formula & symmetry & case & theory & remark & result \\
\hline
cubic InZnAgPd & F$\bar{4}$3m & - & PET-OMAD-S (machine-learned potential) & - & formation energy -0.27 eV atom⁻¹ \\
trigonal AlGa$_{2}$NAs$_{2}$ & P3m1 & - & LDA & - & N(E) within ~0.4 eV of E$_{F}$ 0.095 states/eV per atom \\
tetragonal ZnAg$_{2}$AsS$_{4}$ & I$\bar{4}$ & Se-for-As substitution (SeAs), substituted fraction x = 1/4 & r2SCAN-L & doubtful: the cells may differ in a second way, such as a distortion that only some of them made, so their differences needn't come from the stated change & N(E) within ~0.4 eV of E$_{F}$ 0.190 states/eV per atom \\
orthorhombic Co$_{4}$SiGe & Pmn2$_{1}$ & - & HSE06 & - & calculated band gap 0.00 eV \\
orthorhombic Al$_{4}$FeSr & Pmma & - & r2SCAN & - & bulk elastic modulus 57 GPa \\
triclinic Ga$_{11}$O$_{15}$N & P1 & - & r2SCAN & - & C$_{11}$ 336 GPa; C$_{12}$ 88.4 GPa; C$_{13}$ 160 GPa; C$_{22}$ 364 GPa; C$_{23}$ 163 GPa; C$_{33}$ 266 GPa \\
monoclinic MnZnF$_{4}$ & Cc & - & r2SCAN+SOC & - & MCA constant 0.095 MJ/m³; MCA energy 0.041 meV per magnetic atom \\
trigonal Zn$_{2}$CaAs$_{2}$ & P$\bar{3}$m1 & interstitial Zn (Zn$_\text{i}$), growth conditions giving the lowest defect formation energy & r2SCAN with HSE06 band edges & further charges may be stable & midgap formation energy 2.27 eV \\
YInSi & Cmcm & - & r2SCAN & - & bulk elastic modulus 71 GPa \\
Al4NAs2P & I-4 & - & PBEsol & - & min. optical phonon freq. at Γ (imag. as negative) 115.8 cm-1 \\
Pt4Au & - & (101) film, about 10 Å thick ({531} on the underlying cubic axes), with Ni for the outermost Pt & PBEsol+DMFT & - & maximum long-time d-shell magnetic moment in the paramagnetic phase 0.775 μB; max. d-shell μ$_{inst}$ 1.054 μB \\
monoclinic CdCu$_{2}$GeTe$_{3}$S & Cm & Co-for-Cu substitution (CoCu), growth conditions giving the lowest defect formation energy & r2SCAN+rVV10 with HSE06 band edges & further charges may be stable & midgap formation energy 0.77 eV \\